Calculated properties

At the PET-MAD-S 1.6 (machine-learned potential) level, In₃NAs₂ (space group P3m1) ((101̄0)-plane biaxial strain: -1%) shows a frequency of the lowest Γ-point optical mode (negative values denote imaginary frequencies) of 34.61 cm^-1.
According to HSEsol, HgGaAlSeTe3 (space group P1) has a frequency of the lowest Γ-point optical mode (negative values denote imaginary frequencies) of 42.96 cm^-1.
At the HSE06 hybrid DFT level, CaAgZnSi2 (space group I-4m2) shows a frequency of the lowest Γ-point optical mode (negative values denote imaginary frequencies) of 93.15 cm^-1.
At the r2SCAN meta-GGA level, the copper mercury indium telluride Cu₃Hg₂In₃Te₈ (space group P4̄) shows a frequency of the lowest Γ-point optical mode (negative values denote imaginary frequencies) of 23.20 cm^-1.